Computed values

[MACE-MPA-0 (machine-learned potential)] Ca₂CdPBi [Cmc2₁]: unit-cell volume = 549.7 Å³, number of formula units Z = 4
[r²SCAN] InTaMg₂ [P4/mmm]: unit-cell volume = 77.73 Å³, number of atoms in the cell = 4, volume per atom = 19.43 Å³
[PBEsol] AlGa₂As₂Sb [I4̄m2]: unit-cell volume = 295.9 Å³, number of formula units Z = 2
[r2SCAN+rVV10] HgLaRbCl₆ [P3̄1c]: unit-cell volume = 599.9 Å³, number of atoms in the cell = 18
[r²SCAN] CrY₆Ge [C2/m]: unit-cell volume = 930.6 Å³, number of formula units Z = 4, volume per atom = 29.08 Å³
[HSE06] In₃TiN₄ [Pm]: unit-cell volume = 119.3 Å³, number of formula units Z = 1, volume per atom = 14.91 Å³
[r²SCAN] AlCuLa [P2₁/c]: unit-cell volume (Z = 4) = 264.2 Å³, volume per atom = 22.02 Å³
[MACE-MPA-0 (machine-learned potential)] Ni₅Co [C2/m]: unit-cell volume = 131.3 Å³, number of formula units Z = 2
[r2SCAN+D3(BJ)] Ca2CdI6 [C2/m]: unit-cell volume = 703.9 Å³, number of atoms in the cell = 18
[PET-OMAD-S (machine-learned potential)] Ga₂AuBa [Cmcm]: unit-cell volume (16 atoms) = 381.0 Å³, volume per atom = 23.81 Å³
[HSE06] CuCa₃Na₂Sb₃ [Amm2]: unit-cell volume (18 atoms) = 484.2 Å³
[HSE06] NaRhSe2 [R-3m]: unit-cell volume (hexagonal axes) = 243.2 Å³, number of atoms in the cell = 12
[PET-OMat-S (machine-learned potential)] SnCoCuBi [P3m1]: unit-cell volume (4 atoms) = 76.81 Å³, volume per atom = 19.20 Å³
[r2SCAN+rVV10] Pt2HfS6 [C2/m]: unit-cell volume = 746.6 Å³, number of atoms in the cell = 36
[LAK] c-BP: unit-cell volume = 94.48 Å³, number of atoms in the cell = 8, volume per atom = 11.81 Å³
[SCAN] rock-salt LiCl [Fm3̄m]: unit-cell volume = 133.3 Å³, number of atoms in the cell = 8
[HSE06] ZnGeClF₃ [P2₁3]: unit-cell volume (48 atoms) = 1124 Å³, volume per atom = 23.42 Å³
[r2SCAN+SOC] α′-InAg₃ [Pm3̄m]: unit-cell volume (4 atoms) = 73.45 Å³
[r2SCAN+D3(BJ)-ATM] LaTaO4 [P2/c]: unit-cell volume = 164.6 Å³, number of atoms in the cell = 12, volume per atom = 13.72 Å³
[rVV10] ScGe₂SbTe₅ [P3m1]: unit-cell volume (Z = 1) = 274.6 Å³
[HSE06] PtZrSi₂ [Cmcm]: unit-cell volume = 260.4 Å³, number of atoms in the cell = 16, volume per atom = 16.27 Å³
[WC] GaAlNa₂S₄ [I4̄2m]: unit-cell volume (16 atoms) = 313.5 Å³, volume per atom = 19.60 Å³
[optB88-vdW] CuCaGeSi₂ [I4mm]: unit-cell volume (10 atoms) = 180.7 Å³
[PBEsol] LiPtLa₂InMg₃ [Cm]: unit-cell volume = 753.9 Å³, number of formula units Z = 4, volume per atom = 23.56 Å³
[HISS] ordered Ge₀.₂₅Si₀.₇₅ [P2/m]: unit-cell volume = 163.8 Å³, number of atoms in the cell = 8
[PBEsol] VPd2NiGe2 [P21/m]: unit-cell volume (Z = 2) = 165.5 Å³
[B3LYP] GaZr₂ [I4/mcm]: unit-cell volume = 250.4 Å³, number of formula units Z = 4, volume per atom = 20.87 Å³
[CHGNet 0.3.0 (machine-learned potential)] TaYO₄ [P2₁]: unit-cell volume = 148.1 Å³, number of formula units Z = 2, volume per atom = 12.34 Å³
[TPSS] InScY₂N₄ [Pmmm]: unit-cell volume = 108.3 Å³, number of formula units Z = 1, volume per atom = 13.54 Å³
[r²SCAN] CrNa₄O₅ [I4]: unit-cell volume = 237.4 Å³, number of formula units Z = 2
[r²SCAN] NpNa₂O₂Cl₄ [C2/m]: unit-cell volume = 415.4 Å³, number of formula units Z = 2
[r2SCAN+U] Na2TiCl4 [Pbam]: unit-cell volume (14 atoms) = 320.3 Å³